compound; symmetry; case; theory; remark; result
BaAl₂O(BO₃)₂; R32, No. 155; nickel substituting for aluminum (Ni_Al), in the growth environment that most promotes this defect; r2SCAN with HSE06 band edges; -; "energy of formation for net charge -1 with the electron chemical potential at the VBM 4.67 eV; energy of formation for net charge -2 with the electron chemical potential at the VBM 10.97 eV; energy of formation for net charge -3 with the electron chemical potential at the VBM 18.05 eV"
Cu3In2GaSe6; C2; N on Se's site, site 4c at 0.23 0.13 -0.0, in the growth that favours it most; r2SCAN with HSE06 band edges; -; "energy of formation for net charge 0 with the electron chemical potential at the VBM 2.86 eV; energy of formation for net charge -1 with the electron chemical potential at the VBM 2.90 eV"
AgMg₂GaS₄; I4̄2m, No. 121; nitrogen substituting for sulfur (N_S), in the growth environment that most promotes this defect; r2SCAN with HSE06 band edges; further charges may be stable; "energy of formation for net charge +2 with the electron chemical potential at the VBM 3.65 eV; energy of formation for net charge +1 with the electron chemical potential at the VBM 4.03 eV; energy of formation for net charge 0 with the electron chemical potential at the VBM 3.25 eV; energy of formation for net charge -1 with the electron chemical potential at the VBM 4.35 eV"
Cu₂CdSnTe₂S₂; Fmm2, No. 42; sulfur-on-tellurium antisite defect (S_Te), in the growth environment that most promotes this defect; r2SCAN+rVV10 with HSE06 band edges; -; "energy of formation for net charge 0 with the electron chemical potential at the VBM -0.02 eV; energy of formation for net charge -1 with the electron chemical potential at the VBM 1.02 eV; energy of formation for net charge -2 with the electron chemical potential at the VBM 2.10 eV"
kesterite Cu₂ZnSnS₄; -; hydrogen interstitial (Hᵢ), in the growth environment that most promotes this defect; r2SCAN with HSE06 band edges; further charges may be stable; "energy of formation for net charge +1 with the electron chemical potential at the VBM 0.90 eV; energy of formation for net charge -1 with the electron chemical potential at the VBM 3.09 eV"
MgHg2CdTe4; I-42m; Li on Hg's site, in the growth that favours it most; r2SCAN+rVV10 with HSE06 band edges; -; "energy of formation for net charge +1 with the electron chemical potential at the VBM 0.92 eV; energy of formation for net charge 0 with the electron chemical potential at the VBM 0.84 eV; energy of formation for net charge -1 with the electron chemical potential at the VBM 0.87 eV"
YBi(PO₄)₂; I4̄m2, No. 119; lead substituting for bismuth (Pb_Bi), in the growth environment that most promotes this defect; r2SCAN with HSE06 band edges; -; "energy of formation for net charge 0 with the electron chemical potential at the VBM 1.49 eV; energy of formation for net charge -1 with the electron chemical potential at the VBM 2.97 eV"
ScTaO₄; Pnc2, No. 30; tantalum-on-scandium antisite defect (Ta_Sc), in the growth environment that most promotes this defect; r2SCAN with HSE06 band edges; further charges may be stable; "energy of formation for net charge +2 with the electron chemical potential at the VBM -8.09 eV; energy of formation for net charge +1 with the electron chemical potential at the VBM -3.78 eV; energy of formation for net charge 0 with the electron chemical potential at the VBM 1.19 eV; energy of formation for net charge -1 with the electron chemical potential at the VBM 5.96 eV; energy of formation for net charge -2 with the electron chemical potential at the VBM 10.87 eV"
trigonal K₂GeF₆; -; chlorine substituting for fluorine (Cl_F), in the growth environment that most promotes this defect; r2SCAN with HSE06 band edges; further charges may be stable; "energy of formation for net charge +2 with the electron chemical potential at the VBM -2.14 eV; energy of formation for net charge +1 with the electron chemical potential at the VBM -1.06 eV; energy of formation for net charge 0 with the electron chemical potential at the VBM 0.81 eV"
RuPS; P2₁/c, No. 14; chlorine substituting for sulfur (Cl_S), in the growth environment that most promotes this defect; r2SCAN with HSE06 band edges; -; "energy of formation for net charge +1 with the electron chemical potential at the VBM 0.94 eV; energy of formation for net charge 0 with the electron chemical potential at the VBM 1.72 eV; energy of formation for net charge -1 with the electron chemical potential at the VBM 2.82 eV"
BaSi2O2N2; Pbcn; interstitial H, in the growth that favours it most; r2SCAN with HSE06 band edges; -; "energy of formation for net charge +1 with the electron chemical potential at the VBM -1.15 eV; energy of formation for net charge -1 with the electron chemical potential at the VBM 5.87 eV"
hexagonal Rb₃Sb; P6₃/mmc, No. 194; tin substituting for antimony (Sn_Sb), in the growth environment that most promotes this defect; r2SCAN+rVV10 with HSE06 band edges; -; "energy of formation for net charge +1 with the electron chemical potential at the VBM 0.20 eV; energy of formation for net charge 0 with the electron chemical potential at the VBM 0.47 eV; energy of formation for net charge -1 with the electron chemical potential at the VBM 1.44 eV"
Cu₂MgSiSeS₃; Cm, No. 8; fluorine substituting for sulfur (F_S), lattice site 2a (0.89 0 0.73), growth environment most favourable for its incorporation; r2SCAN with HSE06 band edges; -; "energy of formation for net charge +1 with the electron chemical potential at the VBM 0.89 eV; energy of formation for net charge -1 with the electron chemical potential at the VBM 4.08 eV"
HfTiO4; I41/a; interstitial O, in the growth that favours it most; r2SCAN with HSE06 band edges; -; "energy of formation for net charge +2 with the electron chemical potential at the VBM 1.05 eV; energy of formation for net charge +1 with the electron chemical potential at the VBM 1.85 eV; energy of formation for net charge 0 with the electron chemical potential at the VBM 2.64 eV; energy of formation for net charge -1 with the electron chemical potential at the VBM 5.21 eV; energy of formation for net charge -2 with the electron chemical potential at the VBM 7.28 eV"
Sr2ZnP2; Cmc21; interstitial P, in the growth that favours it most; r2SCAN+rVV10 with HSE06 band edges; further charges may be stable; "energy of formation for net charge +2 with the electron chemical potential at the VBM 0.78 eV; energy of formation for net charge +1 with the electron chemical potential at the VBM 0.63 eV; energy of formation for net charge 0 with the electron chemical potential at the VBM 1.40 eV; energy of formation for net charge -1 with the electron chemical potential at the VBM 2.07 eV"
Li₃Zn₂SbO₆; C2/m, No. 12; aluminum substituting for zinc (Al_Zn), in the growth environment that most promotes this defect; r2SCAN with HSE06 band edges; further charges may be stable; "energy of formation for net charge +1 with the electron chemical potential at the VBM -2.31 eV; energy of formation for net charge -1 with the electron chemical potential at the VBM 6.48 eV"